[DFT (LDA)] CoSe (P6_3/mmc, no. 194): conventional cell volume = 54.49 Å³, number of atoms in the cell = 4, volume per atom = 13.62 Å³